| crystal | space group | theory | remark | result |
|---|---|---|---|---|
| CaAgAuGeS2Se2 | C2, monoclinic | DFT (PBEsol) | - | cell volume V 377.1 Å³; number of formula units Z 2; volume per atom 23.57 Å³ |
| Sn4AsI2Br3 | C2/m, monoclinic | r2SCAN meta-GGA | - | unit cell volume (Z = 2) 702.8 Å³ |
| NbWTi2O8 | Pm, monoclinic | PET-OMat-S (machine-learned potential) | - | unit cell volume (Z = 1) 138.4 Å³ |
| Ta4AlTe4Se4 | F-43m, cubic | PET-MAD-S 1.6 (machine-learned potential) | - | conventional cell volume 1336 Å³; number of atoms in the cell 52; volume per atom 25.69 Å³ |
| CaMgCu2P2 | P-3m1 | DFT (PBEsol) | - | volume of the unit cell (6 atoms) 97.85 Å³ |
| Ga2Se2S | Cm, monoclinic | PET-MAD-S 1.6 (machine-learned potential) | - | unit cell volume (20 atoms) 525.4 Å³ |
| SnF3 | R-3 | r2SCAN meta-GGA | - | unit-cell volume (hexagonal axes) 407.5 Å³; number of formula units Z 6 |
| YIr2O6 | P-31m, trigonal | DFT (PBEsol) | not the ground state | cell volume V 110.8 Å³; number of formula units Z 1 |
| Sn2Si4CGe5 | P3m1, trigonal | r2SCAN meta-GGA | - | unit cell volume (Z = 1) 261.2 Å³ |
| ZrTaV4 | Cm, monoclinic | HSE06 hybrid DFT | - | unit cell volume 746.2 Å³; number of formula units Z 8; volume per atom 15.55 Å³ |
| HfZr2Ru4Ge4 | Immm, orthorhombic | r2SCAN meta-GGA | - | cell volume (22 atoms) 361.7 Å³; volume per atom 16.44 Å³ |
| ordered ZnTe0.25S0.75 | P-43m, cubic | r²SCAN+rVV10 | - | unit cell volume 171.3 Å³; number of atoms in the cell 8 |